{"compound": "CuMo2Cl7", "space_group": "P21/m", "method": "DFT (r2SCAN)", "total magnetic moment [μB per formula unit]": 0.00}
{"compound": "YSc5N6", "space_group": "C2/m", "method": "DFT (r2SCAN)", "net moment per formula unit [μB]": 0.00}
{"compound": "Nb2Sb3S4Cl", "space_group": "P-6m2", "method": "vdW-DF-cx", "magnetic moment [μB/formula unit]": 0.00}
{"compound": "Ti7WC8", "space_group": "P63/mmc", "method": "DFT (r2SCAN)", "total magnetic moment [μB per formula unit]": 0.00}
{"compound": "FePaV2O8", "space_group": "Cm", "method": "r²SCAN+U", "total magnetic moment [μB per formula unit]": 3.0}
{"compound": "Ru2W3C2N3", "space_group": "P-6m2", "method": "r²SCAN+SOC", "remark": "another spin order may be lower", "total spin moment [μB/formula unit]": 1.9}
{"compound": "Sc2Ru3RhAl4", "space_group": "Amm2", "method": "DFT (r2SCAN)", "magnetic moment per formula unit [μB]": 0.00}
{"compound": "Pd3PtSe", "space_group": "Cmcm", "method": "DFT (r2SCAN)", "magnetic moment per formula unit [μB]": 0.00}
{"compound": "Cs2Zr7Ta2C6Bi4", "space_group": "P-1", "method": "DFT (r2SCAN)", "total spin moment per formula unit [μB]": 0.00}
{"compound": "Cs3HgCl5", "space_group": "I4/mcm", "method": "r²SCAN+rVV10", "net moment per formula unit [μB]": 0.00}
{"compound": "triclinic CuWO4", "space_group": "P-1", "method": "r²SCAN+U", "magnetic moment [μB per formula unit]": 0.00}
{"compound": "MnHCl3", "space_group": "P-1", "method": "r²SCAN+U+rVV10", "total magnetic moment per formula unit [μB]": 0.00}